Computed values

| compound | symmetry | theory | result |
|---|---|---|---|
| C16H36Ag2N8O8 | P-1 | r2SCAN+rVV10 | electrons per atom (filled shells, N 2p) 3.2; band centre from the valence band top (filled shells, N 2p) -4.20 eV; electrons per atom (filled shells, H 1s) 0.6; band centre from the valence band top (filled shells, H 1s) -5.87 eV |
| Sc₂V₄Co₃C₃ | C2/c, monoclinic | DFT (r2SCAN) | electrons per atom (filled shells, Sc 3d) 1.9; band centre from the Fermi level (filled shells, Sc 3d) -2.49 eV; electrons per atom (filled shells, V 3d) 3.9; band centre from the Fermi level (filled shells, V 3d) -2.62 eV; electrons per atom (filled shells, Co 3d) 7.7; band centre from the Fermi level (filled shells, Co 3d) -2.51 eV |
| strontium yttrium ruthenate (Sr₂YRuO₆) | Fm3̄m, cubic | DFT (r2SCAN) | electrons per atom (filled shells, Y 4d) 1.4; band centre from the valence band top (filled shells, Y 4d) -3.35 eV; electrons per atom (filled shells, Ru 4d) 5.5; band centre from the valence band top (filled shells, Ru 4d) -4.46 eV; electrons per atom (filled shells, O 2p) 5.0; band centre from the valence band top (filled shells, O 2p) -2.77 eV |
| KSrBi | Pnma, orthorhombic | r2SCAN+rVV10 | electrons per atom (filled shells, K 3p) 6.0; band centre from the valence band top (filled shells, K 3p) -14.44 eV; electrons per atom (filled shells, Bi 6s) 1.8; band centre from the valence band top (filled shells, Bi 6s) -9.16 eV; electrons per atom (filled shells, Bi 6p) 4.9; band centre from the valence band top (filled shells, Bi 6p) -0.55 eV |
| Sc₄Al₃Ge | Pmm2, orthorhombic | DFT (r2SCAN) | electrons per atom (filled shells, Ge 4p) 3.3; band centre from the Fermi level (filled shells, Ge 4p) -2.76 eV |
| Sc5Pt6In | Immm | DFT (r2SCAN) | electrons per atom (filled shells, Sc 3d) 1.8; band centre from the Fermi level (filled shells, Sc 3d) -3.08 eV; electrons per atom (filled shells, Pt 5d) 9.0; band centre from the Fermi level (filled shells, Pt 5d) -3.68 eV; electrons per atom (filled shells, In 5s) 1.2; band centre from the Fermi level (filled shells, In 5s) -6.38 eV |
| palladium diselenide (PdSe₂) | R3̄m, rhombohedral | r2SCAN+rVV10 | electrons per atom (filled shells, Pd 4d) 8.7; band centre from the Fermi level (filled shells, Pd 4d) -4.21 eV; electrons per atom (filled shells, Se 4p) 4.3; band centre from the Fermi level (filled shells, Se 4p) -3.48 eV |
| C₉H₁₃NOS₂ | P2₁/m, monoclinic | r2SCAN+rVV10 | electrons per atom (filled shells, N 2p) 3.3; band centre from the valence band top (filled shells, N 2p) -6.27 eV; electrons per atom (filled shells, S 3p) 4.0; band centre from the valence band top (filled shells, S 3p) -2.22 eV |
| K3Li2IO6 | C2/m | DFT (r2SCAN) | electrons per atom (filled shells, K 3p) 6.0; band centre from the valence band top (filled shells, K 3p) -12.02 eV; electrons per atom (filled shells, I 5p) 1.4; band centre from the valence band top (filled shells, I 5p) -5.49 eV; electrons per atom (filled shells, O 2p) 5.1; band centre from the valence band top (filled shells, O 2p) -1.82 eV |
| BaLaMnSnO₆ | Cm, monoclinic | r2SCAN+U | electrons per atom (filled shells, Ba 5p) 5.9; band centre from the valence band top (filled shells, Ba 5p) -11.05 eV; electrons per atom (filled shells, La 5d) 1.2; band centre from the valence band top (filled shells, La 5d) -3.40 eV; electrons per atom (filled shells, La 4f) 0.2; band centre from the valence band top (filled shells, La 4f) -2.67 eV |
| CsBiSnCl₆ | P312, trigonal | r2SCAN+rVV10 | electrons per atom (filled shells, Cs 5p) 6.0; band centre from the valence band top (filled shells, Cs 5p) -6.96 eV; electrons per atom (filled shells, Bi 6s) 2.0; band centre from the valence band top (filled shells, Bi 6s) -9.46 eV; electrons per atom (filled shells, Bi 6p) 1.8; electrons per atom (filled shells, Sn 5s) 2.0 |
| Sc₄Ni₃Zn | P4/mmm, tetragonal | DFT (r2SCAN) | electrons per atom (filled shells, Sc 3d) 2.0; band centre from the Fermi level (filled shells, Sc 3d) -1.99 eV; electrons per atom (filled shells, Ni 3d) 8.9; band centre from the Fermi level (filled shells, Ni 3d) -2.04 eV; electrons per atom (filled shells, Zn 3d) 9.9; band centre from the Fermi level (filled shells, Zn 3d) -7.44 eV |
| C₄H₉ClN₂ | C2/c, monoclinic | r2SCAN+rVV10 | electrons per atom (filled shells, Cl 3p) 5.7; band centre from the valence band top (filled shells, Cl 3p) -0.48 eV |
| C₂₈H₃₈Br₂Cu₂N₂P₂PtS₂ | P1̄, triclinic | r2SCAN+rVV10 | electrons per atom (filled shells, Cu 3d) 9.7; band centre from the valence band top (filled shells, Cu 3d) -1.37 eV; electrons per atom (filled shells, C 2p) 3.0; band centre from the valence band top (filled shells, C 2p) -5.46 eV; electrons per atom (filled shells, P 3p) 2.4; band centre from the valence band top (filled shells, P 3p) -4.48 eV |
| SrCa2BiN | P4/mmm | r2SCAN+rVV10 | electrons per atom (filled shells, Bi 6s) 1.8; band centre from the valence band top (filled shells, Bi 6s) -10.47 eV; electrons per atom (filled shells, Bi 6p) 4.9; band centre from the valence band top (filled shells, Bi 6p) -1.97 eV; electrons per atom (filled shells, N 2p) 4.9; band centre from the valence band top (filled shells, N 2p) -1.59 eV |
| C₆H₁₈Cl₂N₂O₄ | P1, triclinic | r2SCAN+rVV10 | electrons per atom (filled shells, N 2p) 3.9; band centre from the valence band top (filled shells, N 2p) -6.90 eV; electrons per atom (filled shells, Cl 3p) 5.7; band centre from the valence band top (filled shells, Cl 3p) -0.48 eV |
| Tl₃SrGa₃I₈ | R3̄m, rhombohedral | r2SCAN+rVV10 | electrons per atom (filled shells, Tl 6s) 2.0; band centre from the valence band top (filled shells, Tl 6s) -4.72 eV; electrons per atom (filled shells, Tl 6p) 1.0; electrons per atom (filled shells, Ga 4s) 2.0; band centre from the valence band top (filled shells, Ga 4s) -3.72 eV; electrons per atom (filled shells, Ga 4p) 1.1 |
| Ag₃SnTe₄ | I4̄2m, tetragonal | r2SCAN+rVV10 | electrons per atom (filled shells, Ag 4d) 9.8; band centre from the Fermi level (filled shells, Ag 4d) -4.04 eV; electrons per atom (filled shells, Sn 5s) 1.4; band centre from the Fermi level (filled shells, Sn 5s) -7.96 eV; electrons per atom (filled shells, Sn 5p) 2.2; electrons per atom (filled shells, Te 5s) 1.8 |
| MnNi₄Sn | C2/m, monoclinic | DFT (r2SCAN) | electrons per atom (filled shells, Mn 3d) 5.6; band centre from the Fermi level (filled shells, Mn 3d) -2.92 eV; electrons per atom (filled shells, Ni 3d) 8.9; band centre from the Fermi level (filled shells, Ni 3d) -1.82 eV; electrons per atom (filled shells, Sn 5s) 1.4; band centre from the Fermi level (filled shells, Sn 5s) -8.68 eV |
| Y₃Sn₂ | P4/mbm, tetragonal | DFT (r2SCAN) | electrons per atom (filled shells, Y 4d) 2.0; band centre from the Fermi level (filled shells, Y 4d) -1.53 eV; electrons per atom (filled shells, Sn 5s) 1.3; band centre from the Fermi level (filled shells, Sn 5s) -7.49 eV; electrons per atom (filled shells, Sn 5p) 3.1; band centre from the Fermi level (filled shells, Sn 5p) -2.18 eV |
| C₁₃H₁₂N₄O₄ | P2₁, monoclinic | r2SCAN+rVV10 | electrons per atom (filled shells, N 2p) 2.7; band centre from the valence band top (filled shells, N 2p) -5.83 eV |
| C₈H₁₂Li₂N₂O₁₃ | P2₁/m, monoclinic | r2SCAN+rVV10 | electrons per atom (filled shells, C 2p) 2.1; band centre from the valence band top (filled shells, C 2p) -5.75 eV; electrons per atom (filled shells, O 2p) 4.8; band centre from the valence band top (filled shells, O 2p) -3.04 eV; electrons per atom (filled shells, N 2p) 3.3; band centre from the valence band top (filled shells, N 2p) -3.21 eV |
| ZrGe | Pnma | DFT (r2SCAN) | electrons per atom (filled shells, Zr 4d) 3.2; band centre from the Fermi level (filled shells, Zr 4d) -2.37 eV; electrons per atom (filled shells, Ge 4s) 1.3; band centre from the Fermi level (filled shells, Ge 4s) -9.50 eV; electrons per atom (filled shells, Ge 4p) 2.9; band centre from the Fermi level (filled shells, Ge 4p) -3.59 eV |
| Sr₂CuGa₃Sn₄ | P4̄m2, tetragonal | DFT (r2SCAN) | electrons per atom (filled shells, Cu 3d) 9.8; band centre from the Fermi level (filled shells, Cu 3d) -2.97 eV; electrons per atom (filled shells, Ga 4s) 1.2; band centre from the Fermi level (filled shells, Ga 4s) -6.75 eV; electrons per atom (filled shells, Ga 4p) 2.3; band centre from the Fermi level (filled shells, Ga 4p) -3.81 eV |
| Y₄MgRu₃ | P4/mmm, tetragonal | DFT (r2SCAN) | electrons per atom (filled shells, Y 4d) 2.1; band centre from the Fermi level (filled shells, Y 4d) -1.87 eV; electrons per atom (filled shells, Ru 4d) 7.5; band centre from the Fermi level (filled shells, Ru 4d) -1.63 eV |
| Ti2Co3Sn | P-3m1 | DFT (r2SCAN) | electrons per atom (filled shells, Sn 5p) 3.3; band centre from the Fermi level (filled shells, Sn 5p) -4.16 eV |
| Sr₂Pt₃ZnAs₄ | P4̄m2, tetragonal | DFT (r2SCAN) | electrons per atom (filled shells, Pt 5d) 9.0; band centre from the Fermi level (filled shells, Pt 5d) -3.69 eV; electrons per atom (filled shells, Zn 3d) 10; band centre from the Fermi level (filled shells, Zn 3d) -7.93 eV; electrons per atom (filled shells, As 4s) 1.8; band centre from the Fermi level (filled shells, As 4s) -11.57 eV |
| Li₄Fe₅Sb₃O₁₆ | Cm, monoclinic | r2SCAN+U | electrons per atom (filled shells, O 2p) 5.1; band centre from the valence band top (filled shells, O 2p) -4.29 eV |
| MnCu₄In | P6₃mc, hexagonal | DFT (r2SCAN) | electrons per atom (filled shells, In 5p) 3.0; band centre from the Fermi level (filled shells, In 5p) -3.49 eV |
| C₁₅H₁₀N₂OS | P1̄, triclinic | r2SCAN+rVV10 | electrons per atom (filled shells, N 2p) 3.5; band centre from the valence band top (filled shells, N 2p) -3.94 eV; electrons per atom (filled shells, S 3p) 3.7; band centre from the valence band top (filled shells, S 3p) -4.03 eV |
| Ca₆Sn₂NH | Fm3̄m, cubic | DFT (r2SCAN) | electrons per atom (filled shells, H 1s) 1.7; band centre from the valence band top (filled shells, H 1s) -5.05 eV |
| NbCoRuIn | F4̄3m, cubic | DFT (r2SCAN) | electrons per atom (filled shells, Nb 4d) 4.1; band centre from the Fermi level (filled shells, Nb 4d) -2.87 eV; electrons per atom (filled shells, Co 3d) 7.8; band centre from the Fermi level (filled shells, Co 3d) -2.35 eV; electrons per atom (filled shells, Ru 4d) 7.4; band centre from the Fermi level (filled shells, Ru 4d) -2.51 eV |